{"formula": "Y4Bi2Se3", "sg": "P-3m1", "xc": "GGA-PBE", "volume of the unit cell (Z = 1) [Å³]": 285.8}
{"formula": "As4GeS8", "sg": "F-43m", "xc": "GGA-PBEsol", "volume of the unit cell (52 atoms) [Å³]": 1141}
{"formula": "LaYAl2O6", "sg": "P4/mmm", "xc": "r2SCAN+D3(BJ)-ATM", "volume of the unit cell (Z = 1) [Å³]": 103.6}
{"formula": "KY2FeS5", "sg": "P3m1", "xc": "r²SCAN", "volume of the unit cell [Å³]": 212.8, "number of formula units Z": 1}